DFT results

crystal, symmetry, functional, result
LaAg2Zn4 intermetallic, I4/mmm, r2SCAN meta-GGA, bulk elastic modulus 85 GPa
CaB2S3O13, P21/m, r2SCAN meta-GGA, elastic modulus c44 33.0 GPa; elastic modulus c55 26.9 GPa; elastic modulus c66 26.0 GPa; elastic modulus c15 16.4 GPa; elastic modulus c25 12.4 GPa; elastic modulus c35 16.5 GPa